r²SCAN gives Hf4AuZnC2 [P-6m2] a states at Fermi level with spin-orbit coupling of 0.51 per eV per atom.